Calculated properties

| formula | symmetry | method | per-atom electron population of the occupied Si(3p) states | DOS-weighted average of E − E_VBM over occupied Si 3p states [eV] | per-atom electron population of the occupied N(2p) states | DOS-weighted average of E − E_VBM over occupied N 2p states [eV] |
|---|---|---|---|---|---|---|
| Li4Ca2MgSi2N6 | C2/m | r2SCAN | 1.1 | -3.72 | 4.7 | -2.01 |